SnZnGePAs (space group P1, #1)
functional: PET-MAD-S 1.6 (machine-learned potential)
unit-cell volume (Z = 1): 109.7 Å³

AlInO3 (space group P6_3/mmc, #194)
functional: DFT (LDA)
cell volume: 105.9 Å³
number of formula units Z: 2

Pd5Ni2Si2Ge2 (space group P3m1)
functional: DFT-PBEsol
unit-cell volume (11 atoms): 159.5 Å³
volume per atom: 14.50 Å³

V4TiO12 (space group P2_13, #198)
functional: r2SCAN+U
cell volume V (68 atoms): 1067 Å³

Cd2La (space group P6/mmm, #191)
functional: DFT (r2SCAN)
unit-cell volume: 80.40 Å³
number of formula units Z: 1

Cd3TeSe2 (space group Cc, #9)
functional: r2SCAN+rVV10
conventional cell volume: 727.9 Å³
number of formula units Z: 4

PtTa2 (space group I4/mmm, #139)
functional: PET-OMat-S (machine-learned potential)
volume of the unit cell: 102.7 Å³
number of atoms in the cell: 6

InPdMg2 (space group P4/mmm, #123)
functional: DFT-PBEsol
unit-cell volume: 72.97 Å³
number of formula units Z: 1
volume per atom: 18.24 Å³

ditantalum hydride (space group R3, #146)
functional: DFT (r2SCAN)
unit-cell volume (hexagonal axes, 36 atoms): 466.2 Å³

ordered Hf0.25Zr0.25Ti0.5N (space group Pmmm, #47)
functional: SevenNet-l3i5 (machine-learned potential)
unit cell volume: 87.59 Å³
number of atoms in the cell: 8

ZrSrSb (space group I4/mmm, #139)
functional: DFT (r2SCAN)
unit cell volume: 357.3 Å³
number of formula units Z: 4

Mn2CoPd (space group P4/mmm)
functional: SevenNet-l3i5 (machine-learned potential)
cell volume: 53.97 Å³
number of formula units Z: 1
volume per atom: 13.49 Å³

Ti6C3O2 (space group C2/m, #12)
functional: DFT-PBEsol
cell volume: 232.2 Å³
number of atoms in the cell: 22

LaFe2P2 (space group I4/mmm)
functional: MACE-MPA-0 (machine-learned potential)
cell volume V: 156.3 Å³
number of atoms in the cell: 10

MoTa2N3 (space group P-62c, #190)
functional: hybrid DFT (HSE06)
conventional cell volume: 132.8 Å³
number of atoms in the cell: 12
volume per atom: 11.07 Å³

C10H8CoN2O6V2 (space group P-1)
functional: r2SCAN+rVV10
unit-cell volume (58 atoms): 636.3 Å³